{"formula": "Sr2CoO3Cl", "sg": "I4mm", "case": "element: Co", "xc": "PBEsol+U+V (U and V by linear response)", "maximum atomic moment m_max within PBEsol+U+V [μ_B]": 2.67}
{"formula": "triclinic cupric tungstate", "case": "element: Cu", "xc": "PBEsol+U+V (U and V by linear response)", "maximum atomic moment m_max within PBEsol+U+V [μ_B]": 0.76}